DFT results

- cubic InAs (110)/tetragonal ZnSnAs₂ (110): HSE06 (remark: not checked against measurements) valence band offset E_v(InAs) − E_v(ZnSnAs₂) -0.05 eV, conduction band offset E_c(InAs) − E_c(ZnSnAs₂) -0.42 eV
- Fe2NiRh in I4/mmm: r2SCAN minimum Fe–Ni interatomic distance 2.56 Å, minimum Fe–Rh interatomic distance 2.56 Å
- TlInTeO₆ in P321: an estimate of the branch point (r2SCAN) branch-point energy E_BP above the valence-band edge 2.65 eV
- 8H-ZnS in P6₃mc, Zn vacancy, Wyckoff position 2b at (1/3, 2/3, 0.12): r2SCAN with HSE06 band edges (remark: further charges may be stable) (2−/−) double acceptor level above the valence band 1.32 eV, (2−/−) double acceptor level below the conduction band 2.06 eV